Simulation summary

a hydrogen-like model (on r2SCAN's band mass) gives interstitial Al in Bi12GeO20 (I23) (remark: a hydrogen-like estimate) a donor depth below E$_c$ of 0.01 eV.

SCAN+rVV10 predicts that MgMnTeSe (Pmm2) has a maximum local spin moment of 4.421 μ_B and a formation energy referenced to the P-4m2 phases of MgMnTe$_2$ and MgMnSe$_2$ of 16.45 meV atom⁻¹.

r²SCAN predicts that cubic Pr$_3$Tl (Pm-3m) has a formation energy of -0.29 eV/atom.

strained cells' levels (r2SCAN, without spin-orbit coupling) predicts that monoclinic CuIn$_5$Se$_4$S$_4$ (C2) (temperature: 600, bands: hse06, carriers: electrons, doping: 19) has a deformation potential Ξ of the conduction band of 2.7 eV.

r2SCAN+SOC predicts that rhombohedral Mg$_3$Zr$_2$ (R-3m) has a DOS within ~0.2 eV of E$_F$ of 0.652 states/eV per atom.

r2SCAN+rVV10 predicts that tetragonal ZnFeAuSe$_3$ (P4/nmm) has a calculated band gap of 0.00 eV.

r²SCAN predicts that trigonal Ni$_3$Ge$_5$Si (P3m1) has a mean atomic volume of 14.9 Å^3/atom.

r²SCAN gives monoclinic GePN$_3$ (P2$_1$) a r2SCAN-calculated gap in the absence of spin-orbit effects of 4.43 eV.

r2SCAN+rVV10 gives RbGaZrBr6 (P-31c) a CBM effective mass of 13.00 m0.

r²SCAN gives trigonal RhPdBaO6 (P312) a bulk/shear modulus ratio of 2.75, a v$_l$ of 5.11 km/s, a shear wave velocity of 2.53 km/s, a Debye sound velocity v$_D$ of 2.84 km/s, a T$_{Debye}$ of 343 K and a minimum lattice thermal conductivity κ$_{min}$ of 0.93 W/(m K).

r²SCAN predicts that K2Pd(SO4)2 (P-1) has a vibrational free energy F$_{vib}$ at T = 50 K of 83 meV atom⁻¹, a vibrational free energy F$_{vib}$ at T = 100 K of 80 meV atom⁻¹, a vibrational free energy F$_{vib}$ at T = 200 K of 68 meV atom⁻¹, a vibrational free energy F$_{vib}$ at T = 298 K of 49 meV atom⁻¹, a vibrational free energy F$_{vib}$ at T = 600 K of -43 meV atom⁻¹ and a vibrational free energy F$_{vib}$ at T = 1000 K of -216 meV atom⁻¹.

r²SCAN gives orthorhombic MnCoB$_2$ (Pmn2$_1$) an elastic shear modulus of 161 GPa, a Young's modulus (Y) of 401 GPa, a Poisson ratio of 0.24, a mass density of 7.02 g/cm^3, a bulk modulus B of 256 GPa and a Ranganathan–Ostoja-Starzewski anisotropy index of 0.30.

r2SCAN with HSE06 band edges predicts that Y-site Mg in monoclinic YCuSe$_2$ (C2/m) (under the most favorable growth conditions for the defect) has a formation energy for E$_F$ in the middle of the band gap of 0.19 eV.

r²SCAN gives tetragonal HfTi$_4$Zn (P4/mmm) an average net Bader charge per Hf atom of -0.38 e, an average net Bader charge per Ti atom of 0.38 e and an average net Bader charge per Zn atom of -1.14 e.

r²SCAN predicts that orthorhombic Ga$_2$SiO$_5$ (Pnma) (spin polarisation off) has a formation energy of -2.42 eV/atom.

r2SCAN+rVV10 predicts that orthorhombic KSnAsS$_5$ (Pbam) (T = 300 K) has a median v$_g$ (heat carriers, highest-κ direction) of 1.6 km/s and a median τ of heat-carrying phonons along the κ$_{max}$ direction of 3.2 ps.

r2SCAN with HSE06 band edges gives Co on Mg's site in CaMg2N2 (P-3m1) a charge-state transition level (2+/1+) referenced to the VBM of 0.75 eV, a charge-state transition level (2+/1+) under the CBM of 2.51 eV, a charge-state transition level (1+/0) referenced to the VBM of 0.84 eV, a charge-state transition level (1+/0) under the CBM of 2.41 eV, a charge-state transition level (0/1-) referenced to the VBM of 2.50 eV and a charge-state transition level (0/1-) under the CBM of 0.75 eV.

PBEsol gives monoclinic Ca$_2$La$_2$AlGaS$_8$ (Pm) (remark: doubtful: the cell and its end members may not have kept one structure) a formation energy referenced to the P21/m phases of CaLaAlS$_4$ and CaLaGaS$_4$ of 0.101 meV atom⁻¹.

r²SCAN gives monoclinic Sr$_2$AuGa (P2$_1$/m) an elastic stiffness constant C$_{11}$ of 57.0 GPa, an elastic stiffness constant C$_{12}$ of 33.4 GPa, an elastic stiffness constant C$_{13}$ of 20.1 GPa, an elastic stiffness constant C$_{22}$ of 54.9 GPa, an elastic stiffness constant C$_{23}$ of 30.5 GPa and an elastic stiffness constant C$_{33}$ of 50.6 GPa.

r²SCAN gives monoclinic Sr$_2$BiMgO$_6$ (P2$_1$/c) a DOS at the Fermi level of 0.59 per eV per atom.

r2SCAN+rVV10 gives tetragonal NaHgAs (I4/mmm) a calculated band gap of 0.32 eV.

r²SCAN gives monoclinic BaPt$_2$Sn$_2$ (P2$_1$/m) an elastic stiffness constant C$_{55}$ of 36.4 GPa, an elastic stiffness constant C$_{66}$ of 20.6 GPa and an elastic stiffness constant C$_{15}$ of 5.6 GPa.

r2SCAN+rVV10 predicts that tetragonal Y$_2$ZnNiSe$_5$ (P-4m2) has a maximum atomic magnetic moment μ$_{max}$ of 1.02 μ_B, a magnetisation μ$_{0M}$ of 0.00 T and an absolute spin polarisation at the Fermi level of 0.00 %.

r2SCAN+rVV10 predicts that P3121 GeO2(10-11) on Fd-3m C(110) has a minimum distance across the interface d$_{min}$ of 1.39 Å.

r²SCAN gives Pa7Tl (Fm-3m) a lightness (L*) of 87, a redness (a*) of -2, a colour coordinate b* of 3 and a chroma in the CIE L*a*b* colour space of 4.

HSE06 predicts that monoclinic Tl$_3$LaSm$_2$Te$_6$ (C2/m) (remark: 4f levels left out) has a calculated band gap of 1.06 eV.

HSE06 gives monoclinic Nb$_{12}$WO$_{33}$ (C2) (+1% biaxial strain parallel to (100), zero out-of-plane strain) a calculated smallest direct gap of 3.611 eV, a strain energy per atom of 3.311 meV atom⁻¹ and a mean in-plane normal stress in the tension-positive convention of 3.827 GPa.

r2SCAN+rVV10 with HSE06 band edges gives a Ga monovacancy in monoclinic AgMgGaSe$_3$ (Cm) (remark: further charges may be stable) a number of singly occupied orbitals in the +1 charge state of 0.00, a number of singly occupied orbitals in the -1 charge state of 0.00 and a number of singly occupied orbitals in the -2 charge state of 1.

r²SCAN predicts that MgZr2N (R3m) has a nearest-neighbour Zr–N distance of 2.25 Å and a nearest-neighbour Mg–Zr distance of 3.25 Å.

DD-RSH-CAM gives Se on the P site in tetragonal CuAl$_3$P$_2$Se$_2$ (P-4m2) (remark: further charges may be stable) a charge-state transition level (1+/1-) referenced to the VBM of 2.31 eV and a charge-state transition level (1+/1-) under the CBM of 0.09 eV.

r2SCAN+D3(BJ) gives tetragonal Rb$_2$CdF$_2$Cl$_2$ (I4/mmm) a static dielectric constant of 5.9.

r²SCAN predicts that tetragonal LaY$_2$In$_9$ (P4/mmm) has an average net Bader charge per La atom of 1.21 e, an average net Bader charge per Y atom of 1.46 e and an average net Bader charge per In atom of -0.46 e.